hexagonal MgYAl(10-10) surface (P63/mmc), 13.1 Å thick film
functional: r2SCAN
density of states N(E) averaged over approximately E_F ± 0.2 eV: 0.767 states/eV per atom

orthorhombic LaY2Sn7 (Cmmm), Sn-119 Moessbauer spectrometry
functional: r2SCAN
average isomer shift relative to CaSnO3 or SnO2: 2.29 mm/s

cubic SrCo4Sb12 (Im-3)
functional: r2SCAN
minimum Co–Sb interatomic distance: 2.57 Å
minimum Sr–Sb interatomic distance: 3.44 Å

monoclinic SrInClBr2 (P21/m)
functional: r2SCAN+SOC
cell volume per atom: 35 Å³/atom

K3PaU2As6 (C2/m)
functional: r2SCAN+rVV10
net magnetization: 0.0 Bohr magnetons per atom

tetragonal TcTe2O6 (P-421m)
functional: r2SCAN
cell volume per atom: 15 Å³/atom

tetragonal Cs2NpBr2Cl4 (I4/mmm)
functional: r2SCAN+U
hull distance: 4 meV atom⁻¹
mass density: 4.14 g/cm3

tetragonal Al2CO (I-42d), neutral H in an interstitial position (H_{i}), simulation box of 32 atoms
functional: PBEsol
remark: doubtful
net spin magnetization integrated over the cell: 0.240 μB
maximum atom-resolved spin moment: 0.006 μB

monoclinic ordered Sb2Te2.5Se0.5 (P2/m)
functional: r2SCAN+rVV10
mass density: 6.25 g/cm3
energy above the lowest-energy combination of other phases: 1 meV atom⁻¹
E_coh: 2.80 eV/atom

ErPdGa (Pnma)
functional: r2SCAN
elastic constant C44: 47.7 GPa
elastic constant C55: 13.1 GPa
elastic constant C66: 22.0 GPa

Ti2FeB2 (Cmmm)
functional: r2SCAN + SOC
MAE/V: 0.069 MJ/m³
magneto-crystalline anisotropy energy E_MCA: 0.022 meV per magnetic atom

tetragonal V4Ru5Pd (P4/mmm)
functional: r2SCAN
elastic constant C11: 351 GPa
elastic constant C12: 198 GPa
elastic constant C13: 199 GPa
elastic constant C33: 311 GPa
elastic constant C44: 96.7 GPa
elastic constant C66: 119 GPa

hexagonal WNiP2 (P63/mmc)
functional: r2SCAN + SOC
remark: The undoped crystal's own electrons and holes change the coefficient by 10 μV/K or more up to 10²¹ per cm³ at 300 K, up to 10²¹ at 600 K and up to 10²¹ at 900 K, and the second set's often at heavier doping and lower temperature too. Those values, of which some even have their sign reversed, hang on the overlap, and on giving electrons and holes the same relaxation time. r2SCAN can close a real gap. HSE06 gives these bands no gap
Seebeck coefficient S_a of the undoped material at 600 K: -16 μV/K
Seebeck coefficient S_a of the undoped material at 900 K: -23 μV/K
Seebeck coefficient along c at zero doping and T = 600 K: 13 μV/K
Seebeck coefficient along c at zero doping and T = 900 K: 18 μV/K

tetragonal MnFe4Al3 (P4/mmm)
functional: r2SCAN
DOS(E_F): 0.46 per eV per atom

tetragonal Pb4GeS3Se2 (I4mm)
functional: PBEsol
lowest ω_opt(Γ) (< 0 if imaginary): -90.00 1/cm

Y2Zr24O51 (Pmm2)
functional: HSE06
calculated SOC-corrected band gap: 3.96 eV

Hf3MnCo8 (R3m)
functional: r2SCAN
net magnetization: 1.1 Bohr magnetons per atom

orthorhombic ordered YIn2.5Ga0.5 (Pbam)
functional: r2SCAN
interband part of Im ε(ω) at a photon energy of 3 eV: 11
interband part of Im ε(ω) at a photon energy of 5 eV: 7.2

monoclinic ThTe3 (P21/m), temp. 600 K
functional: r2SCAN+rVV10
size of cubic forces relative to harmonic forces in per cent for classical thermal motion: 28
percentage share of four-phonon interactions in the scattering of heat-conducting phonons: 25
100 × κ_C/(κ_P + κ_C): 8

tetragonal In2GeTe4 (I-4)
functional: HSE06 + SOC
Seebeck coefficient S_a of the undoped material at 600 K: -128 μV/K
Seebeck coefficient S_a of the undoped material at 900 K: -66 μV/K
Seebeck coefficient along c at zero doping and T = 600 K: -354 μV/K
Seebeck coefficient along c at zero doping and T = 900 K: -255 μV/K

WMoIr2Ni4 (Amm2)
functional: PBEsol
density of states N(E) averaged over approximately E_F ± 0.2 eV: 0.842 states/eV per atom

interstitial F at the AlN/GaN(0001) interface, impurity sheet density 2.85×10¹⁴ cm⁻²
functional: HSE06
energy difference, bulk interstitial in GaN minus principal interface site: 0.52 eV
interfacial interstitial energy relative to the main interface site: 0.00 eV
energy difference, bulk interstitial in AlN minus principal interface site: -0.29 eV

cubic La2Pd2O7 (Fd-3m)
functional: r2SCAN
Raman shift Δν̃ of the most intense peak: 299 1/cm
integrated intensity of the strongest Raman line as a percentage of the total: 40
scattering efficiency per unit path length and solid angle of the strongest Raman peak: 1300 ×10⁻⁹ per cm per sr
Raman efficiency summed over all modes: 3300 ×10⁻⁹ per cm per sr
directionally averaged high-frequency permittivity: 8.70

orthorhombic Ba2AgGeSi2 (Fmmm)
functional: r2SCAN
real part of the dielectric constant at a wavelength of 633 nm: 8.9
imaginary part of the relative permittivity at 633 nm: 14

trigonal ZnInMoF6 (P312)
functional: r2SCAN+U
minimum Zn–F interatomic distance: 2.04 Å
minimum Mo–F interatomic distance: 2.07 Å
minimum In–F interatomic distance: 2.74 Å

In0.3125Al0.125Ga0.5625As0.25P0.75/GaAsP (P fraction 0.0625) heterostructure grown on GaAs(001)
functional: HSE06 + SOC
conduction band offset (GaAs0.9375P0.0625 relative to In0.3125Al0.125Ga0.5625As0.25P0.75): -0.212 eV
valence band offset (In0.3125Al0.125Ga0.5625As0.25P0.75 relative to GaAs0.9375P0.0625): -0.359 eV
calculated E_g(In0.3125Al0.125Ga0.5625As0.25P0.75): 1.925 eV
calculated E_g(GaAs0.9375P0.0625): 1.354 eV

La2Ni4Zn5 (Fmmm)
functional: r2SCAN
unscreened Drude ħω_p: 3.07 eV
lowest principal unscreened plasma frequency: 2.92 eV
lowest plasmon energy ħω_pl: 12.16 eV
plasmonic FOM (−Re ε/Im ε) at 633 nm: 0.20
solar absorptance of an opaque sample: 40 %
luminous transmittance of a 10 nm thick film: 28 %

Rh6Pt3Sn (R-3m)
functional: r2SCAN
net magnetization: 0.1 Bohr magnetons per atom

Li2CdGeO4 (Pmn21)
functional: r2SCAN
longitudinal e_max: 1.01 C/m2
largest longitudinal piezoelectric modulus d: 11.8 pC/N
largest piezoelectric shear constant d: 16.7 pC/N
abs(d_h): 0.7 pC/N
maximum g_33 over all directions: 137 mV m/N
max. coupling kt²: 9.7 %

orthorhombic La3Al9Ge2 (Immm)
functional: r2SCAN
interband part of Im ε(ω) at a photon energy of 0.5 eV: 109
interband part of Im ε(ω) at a photon energy of 0.75 eV: 78
interband part of Im ε(ω) at a photon energy of 1 eV: 59
interband part of Im ε(ω) at a photon energy of 1.25 eV: 45
interband part of Im ε(ω) at a photon energy of 1.5 eV: 35
interband part of Im ε(ω) at a photon energy of 2 eV: 26

monoclinic Na2TbTmSe4 (P2/m)
functional: r2SCAN+rVV10 shifted to the HSE06 gap
long-wavelength index of refraction: 2.37
high-frequency dielectric constant ε_∞: 5.62
n at 589 nm: 2.52
birefringence Δn at long wavelengths: 0.133
birefringence Δn at 589 nm: 0.182
direct-transition absorption onset at α = 1 × 10⁴ cm⁻¹: 3.57 eV

monoclinic SrCuInS3 (P21/m)
functional: r2SCAN + SOC
band gap E_g including spin-orbit coupling (r2SCAN): 0.98 eV